DFT results

[DFT (r2SCAN)] Mg2GeSiO6 (space group Cc): unit cell volume = 419.3 Å³, number of atoms in the cell = 40
[DFT (r2SCAN)] Re5Tc2CN2 (space group P-6m2): unit cell volume (10 atoms) = 116.9 Å³
[PBE0] alpha-samarium metal: unit cell volume (hexagonal axes, 9 atoms) = 319.9 Å³
[DFT-PBEsol] GaAl3P3As (space group No. 160): unit cell volume (hexagonal axes) = 502.8 Å³, number of atoms in the cell = 24
[DFT (r2SCAN)] K3NdSi2O7 (space group No. 193): unit cell volume = 1285 Å³, number of atoms in the cell = 78, volume per atom = 16.47 Å³
[MACE-MPA-0 (machine-learned potential)] Ag3BiTe4 (space group No. 12): unit cell volume (16 atoms) = 453.5 Å³, volume per atom = 28.34 Å³
[MS2] Ru3Ir (space group No. 25): unit cell volume = 54.24 Å³, number of formula units Z = 1, volume per atom = 13.56 Å³
[DFT (r2SCAN)] Na2MgCdP2 (space group No. 156): unit cell volume (6 atoms) = 120.2 Å³
[MACE-MPA-0 (machine-learned potential)] lithium scandium oxide (space group No. 187): unit cell volume = 47.09 Å³, number of formula units Z = 1, volume per atom = 11.77 Å³
[PET-MAD-S 1.6 (machine-learned potential)] Sr2MgSb2 (space group No. 36): unit cell volume (20 atoms) = 682.2 Å³, volume per atom = 34.11 Å³
[DFT (r2SCAN)] CsNaAg2Te2 (space group No. 164): unit cell volume (6 atoms) = 187.7 Å³, volume per atom = 31.28 Å³
[DFT-PBE] hieratite (KSF): unit cell volume = 550.2 Å³, number of formula units Z = 4
[rigid-ion Morse (force field)] distrontium silicate (space group No. 11): unit cell volume = 219.7 Å³, number of formula units Z = 2, volume per atom = 15.69 Å³
[DFT (r2SCAN)] SiGe (space group P63mc): unit cell volume = 170.3 Å³, number of formula units Z = 4
[revPBE] CrTaC2 (space group No. 123): unit cell volume = 41.92 Å³, number of atoms in the cell = 4
[PET-OMat-S (machine-learned potential)] TaNb3Pt12 (space group No. 42): unit cell volume (64 atoms) = 1020 Å³
[MACE-MPA-0 (machine-learned potential)] La2TiMnO6 (space group No. 225): unit cell volume = 512.1 Å³, number of formula units Z = 4
[SevenNet-l3i5+D3(BJ) (machine-learned potential)] Li2BiCl5 (space group No. 87): unit cell volume = 382.5 Å³, number of formula units Z = 2
[CHGNet 0.3.0+D3(BJ) (machine-learned potential)] yttrium oxide chloride (space group No. 129): unit cell volume = 100.7 Å³, number of formula units Z = 2
[r2SCAN+rVV10] Ti5As2 (space group P4/mmm): unit cell volume (Z = 1) = 116.9 Å³
[EAM (force field)] FePdNi2Pt (space group No. 1): unit cell volume (Z = 2) = 124.0 Å³
[PET-MAD-S 1.6 (machine-learned potential)] Cu2ZnGeSTe3 (space group No. 8): unit cell volume = 397.4 Å³, number of formula units Z = 2
[DFT-PBE] Ti4TeS3 (space group No. 187): unit cell volume = 130.8 Å³, number of formula units Z = 1
[PET-MAD-S 1.6 (machine-learned potential)] CsLiGeF6 (space group P312): unit cell volume = 149.6 Å³, number of formula units Z = 1
[r2SCAN+rVV10] C54 titanium digermanide (space group No. 70): unit cell volume (24 atoms) = 376.1 Å³
[hybrid DFT (HSE06)] strontium polonide (space group No. 225): unit cell volume = 320.8 Å³, number of formula units Z = 4
[DFT-PBEsol] Hf4Fe4Ir2Rh2AlIn3 (space group Fmm2): unit cell volume = 975.1 Å³, number of formula units Z = 4
[DFT (r2SCAN)] Tl5Si2 (space group No. 74): unit cell volume (Z = 20) = 3823 Å³, volume per atom = 27.31 Å³
[DFT-PBE] Li2Fe3NbO8 (space group R-3m) (remark: not the ground state): unit cell volume (hexagonal axes) = 466.4 Å³, number of formula units Z = 3, volume per atom = 11.11 Å³
[DFT (r2SCAN)] Rb2GeBr2I2 (space group No. 139): unit cell volume = 554.5 Å³, number of formula units Z = 2, volume per atom = 39.61 Å³
[DFT (r2SCAN)] Hf2SO (space group No. 187): unit cell volume (Z = 1) = 57.33 Å³, volume per atom = 14.33 Å³
[HSE06+D3] cadmium(II) telluride (space group No. 61): unit cell volume (Z = 16) = 1077 Å³